First-principles data

Calculations on Ti4AuSiN2 (space group P-6m2) with HSE yield a volume of the conventional unit cell of 101.1 Å³ and a number of atoms in the cell of 8. Calculations on tetragonal FeCo2Ni (space group P4/mmm) with LDA yield a volume of the conventional unit cell of 40.58 Å³, a number of atoms in the cell of 4 and a volume per atom of 10.14 Å³. Calculations on η-Hf3N2 (space group R-3m) with r²SCAN yield a volume of the conventional unit cell (hexagonal axes, Z = 3) of 207.9 Å³. Calculations on rhombohedral TaNb2TiN4 (space group R3m) with revPBE yield a volume of the conventional unit cell (hexagonal axes, Z = 3) of 256.0 Å³. With r²SCAN, we obtain for tetragonal NbZnAl2 (space group I-4m2) a volume of the conventional unit cell of 124.7 Å³ and a number of formula units Z of 2. Calculations on cerussite (PbCO3) (space group Pnma) with r²SCAN yield a volume of the conventional unit cell (Z = 4) of 269.6 Å³. With GGA-PBEsol, we obtain for rhombohedral SrCaIr3Rh (space group R3m) a volume of the conventional unit cell (hexagonal axes, 18 atoms) of 323.9 Å³ and a volume per atom of 17.99 Å³. Calculations on RaBa(CO3)2 (space group R3m) with r²SCAN yield a volume of the conventional unit cell (hexagonal axes) of 469.8 Å³ and a number of formula units Z of 3.